| compound | space group | system | method | remark | result | observed |
|---|---|---|---|---|---|---|
| AgVAsO6 | C2/c | at 600 K | DFT (r2SCAN) | - | lattice thermal conductivity along the a axis within a single 100 nm grain 3.4 W/mK; intragranular κ_lat along the b axis (grain size 100 nm) 2.9 W/mK; intragrain lattice thermal conductivity along c for a grain size of 100 nm 1.7 W/mK | - |
| a-Ge33.33O66.67 | - | Zr substitutional on Ge, site-to-site average | DFT (r2SCAN) | the same calculation in HSE06 failed its lab check; a learned potential made the glass | donor level (0/+) above E_v -0.16 eV; acceptor level (−/0) above E_v 4.32 eV | - |
| AuBeCsS2 | Cmme, No. 67 | - | r²SCAN+rVV10 | - | a-axis hole mass m_h,a 0.10 m_0; hole effective mass along c 0.86 m_0; m*_h,b 50 m_0 | - |
| BiCu2Ca2As | P-6m2, No. 187 | - | DFT (r2SCAN) | - | lowest ω_opt(Γ) (< 0 if imaginary) 22.18 1/cm | - |
| red bronze Mo3KO9 | - | - | HSEsol | - | unit-cell edge length a 14.767 Å; cell parameter along the b axis 7.607 Å; unit-cell parameter c 6.328 Å; β 92.52 ° | - |
| BaCu2Sb2Se6 | P-1 | - | r²SCAN+rVV10 | - | elastic stiffness C24 -5.8 GPa; elastic stiffness C25 0.4 GPa; elastic stiffness C26 7.4 GPa; elastic stiffness C34 -2.3 GPa; elastic stiffness C35 -5.8 GPa; elastic stiffness C36 2.7 GPa | - |
| Al4GaP4As | R3m, No. 160 | - | DFT (PBEsol) | - | transverse wave speed c_T in a polycrystalline solid 3.895 km s⁻¹; θ_D from the mean sound velocity 468.8 K | - |
| Mg2Ni3Sn3 | P63/mcm | - | DFT (r2SCAN) | - | principal component of the electric field gradient at the magnesium site -0.24 ×10²¹ V/m²; (V_xx − V_yy)/V_zz at the Mg site 0.00; magnitude of the Mg quadrupole coupling constant 1.16 MHz; highest-frequency Mg NQR line 0.349 MHz; principal component of the electric field gradient at the nickel site -1.73 ×10²¹ V/m²; (V_xx − V_yy)/V_zz at the Ni site 0.81 | - |
| AuCaAs | P-6m2, No. 187 | - | PET-OMAD-S (machine-learned potential) | - | lowest ω_opt(Γ) (< 0 if imaginary) 28.00 1/cm | - |
| SnPtO | P21/c, No. 14 | - | r²SCAN+rVV10 | - | density 11.46 g/cm³; E_compound − E_competing phases 202 meV atom⁻¹; cohesion energy 5.16 eV atom⁻¹; total DOS at the Fermi energy 0.24 per eV per atom | - |
| β-CdTeO3 | Pnma | - | vdW-DF2 | - | enthalpy of formation -1.2 eV atom⁻¹ | CdTeO3 (amorphous): formation enthalpy = -1.28 eV/atom |
| Ga2In2Te3S3 | Cm, No. 8 | - | BEEF-vdW | doubtful: the gap is so narrow that the bands may be inverted | average electron effective mass 0.14 m_0 | - |